Calculated properties

r2SCAN+U run on Ca2TaMoO6 in P21/c, no. 14 finished: unit-cell volume (Z = 2) = 245.2 Å³, volume per atom = 12.26 Å³
r²SCAN run on LuGa2 in Imma finished: unit-cell volume (12 atoms) = 227.0 Å³
PET-MAD-S 1.6 (machine-learned potential) run on ordered Mg7Al0.5Ga0.5 in P-6m2, no. 187 finished: unit-cell volume = 345.9 Å³, number of atoms in the cell = 16, volume per atom = 21.62 Å³
vdW-DF run on CsRb3S2 in P-4m2, no. 115 finished: unit-cell volume = 258.0 Å³, number of formula units Z = 1
r2SCAN+rVV10 run on rock salt CsH in Fm-3m, no. 225 finished: unit-cell volume = 248.3 Å³, number of atoms in the cell = 8
r²SCAN run on ScIr5Zn4 in C2/m finished: unit-cell volume = 281.4 Å³, number of atoms in the cell = 20, volume per atom = 14.07 Å³
r²SCAN run on BaCrMoTe4 in P-1, no. 2 finished: unit-cell volume (Z = 8) = 1752 Å³
GGA-PBEsol run on pyrite-type HAlO2 finished: unit-cell volume = 108.2 Å³, number of atoms in the cell = 16, volume per atom = 6.763 Å³
HSEsol run on Y6Ir4AgAu in I4/mmm, no. 139 finished: unit-cell volume (Z = 2) = 490.4 Å³
r²SCAN run on Y2Hf3N4 in P-3m1 finished: unit-cell volume (Z = 1) = 127.0 Å³
r²SCAN run on GaY3N4 in P-43m, no. 215 finished: unit-cell volume (Z = 1) = 131.0 Å³
GGA-PBE run on GdMgCu2 in Fm-3m finished: unit-cell volume = 301.4 Å³, number of formula units Z = 4
r²SCAN run on OsSe2 in Pnnm, no. 58 finished: unit-cell volume = 111.3 Å³, number of atoms in the cell = 6
HSE06+D3 run on Mg2Ga2S5 in P-3m1, no. 164 finished: unit-cell volume (Z = 1) = 180.3 Å³
r²SCAN run on norbergite-type Al3BO6 finished: unit-cell volume (40 atoms) = 330.4 Å³
r2SCAN+rVV10 run on Cs2Si2Se5 in C2/c, no. 15 finished: unit-cell volume (36 atoms) = 1186 Å³
r²SCAN run on MgTiAuZn in F-43m, no. 216 finished: unit-cell volume = 263.6 Å³, number of formula units Z = 4, volume per atom = 16.47 Å³
GGA-PBE run on WNiP in P-62m, no. 189 finished: unit-cell volume = 112.0 Å³, number of formula units Z = 3
r2SCAN+U+rVV10 run on KCuBr2F in P21/m, no. 11 finished: unit-cell volume (10 atoms) = 228.2 Å³
r²SCAN run on Hf3AgC2 in P63/mmc, no. 194 finished: unit-cell volume = 184.3 Å³, number of formula units Z = 2
rigid-ion Morse (force field) run on ZrTi2GeO8 in Cmm2 finished: unit-cell volume (24 atoms) = 258.3 Å³, volume per atom = 10.76 Å³
r2SCAN+D3(BJ) run on Bi3SbSeTe5 in R3m, no. 160 finished: unit-cell volume (hexagonal axes, Z = 3) = 999.1 Å³
HSE run on FrRb2Br3 in P-3m1, no. 164 finished: unit-cell volume = 274.0 Å³, number of formula units Z = 1, volume per atom = 45.66 Å³
r²SCAN run on L10 NiCu in P4/mmm, no. 123 finished: unit-cell volume (Z = 1) = 21.73 Å³, volume per atom = 10.86 Å³
r²SCAN run on Co5GaBC in Imm2, no. 44 (remark: doubtful) finished: unit-cell volume = 155.3 Å³, number of atoms in the cell = 16
PET-OMat-S (machine-learned potential) run on Ta4CoW5 in P4/mmm, no. 123 finished: unit-cell volume = 164.0 Å³, number of atoms in the cell = 10
GGA-PBEsol run on Tl3SO3F3 in R3, no. 146 finished: unit-cell volume (hexagonal axes) = 669.0 Å³, number of atoms in the cell = 30
PET-MAD-S 1.6 (machine-learned potential) run on GeTiO4 in P63mc, no. 186 finished: unit-cell volume (12 atoms) = 269.7 Å³
r2SCAN+rVV10 run on NaCl-type LaO finished: unit-cell volume (8 atoms) = 135.0 Å³, volume per atom = 16.88 Å³
PET-OMat-S (machine-learned potential) run on ordered Zn0.5Cd0.5S0.25Se0.5Te0.25 in Amm2, no. 38 finished: unit-cell volume (16 atoms) = 435.6 Å³
LDA run on SrMg4Al in P-6m2 finished: unit-cell volume = 296.3 Å³, number of atoms in the cell = 12, volume per atom = 24.69 Å³
GGA-PBEsol run on Sn2GeSi in R3m, no. 160 finished: unit-cell volume (hexagonal axes) = 667.3 Å³, number of formula units Z = 6